First-principles data

Task: estimate the r2SCAN meta-GGA result for Si8C7 (space group C222).
Answer: volume 11.1 Å³/atom

Task: estimate the r²SCAN+rVV10 result for RbYSeS (space group P63mc).
Answer: energy above hull 7 meV/atom, cohesive energy 4.84 eV/atom and density 4.16 g/cm³

Task: estimate the r2SCAN meta-GGA result for ZrTi2Ni3PdAs4 (space group Pm).
Answer: mean Bader basin volume (Zr) 13.4 Å³, mean Bader basin volume (Ti) 10.3 Å³, mean Bader basin volume (Ni) 12.9 Å³, mean Bader basin volume (Pd) 17.8 Å³ and mean Bader basin volume (As) 20.2 Å³

Q: What does HSE06 + SOC give for electrons as charge carriers in CaZnAsF (space group P4/nmm)?
A: The Seebeck coefficient at 900 K (doping 1e+18 per cm³) is -616 μV/K, the Seebeck coefficient at 900 K (doping 1e+19 per cm³) is -421 μV/K, the Seebeck coefficient at 900 K (doping 1e+20 per cm³) is -239 μV/K and the Seebeck coefficient at 900 K (doping 1e+21 per cm³) is -95 μV/K.

Q: What does r2SCAN meta-GGA give for Ba3Ga3N5 (space group C2/c)?
A: The shear modulus is 31 GPa and the Young's modulus is 83 GPa.

Q: What does mBEEF give for In4Al4N2As5P (space group Cm) (remark: doubtful: it includes the strain energy of another functional's geometry)?
A: The energy of formation is -0.37 eV/atom.

Q: What does r²SCAN+rVV10 give for v_As⁰ in LaAsTe (space group Pnma) (As-rich)?
A: The unrelaxed formation energy is 1.87 eV and the change of net moment is 0.9 μB.

Task: estimate the r²SCAN+U result for maricite NaMnPO4 (space group Pnma) (remark: without LO-TO splitting).
Answer: top optical phonon 1106 cm-1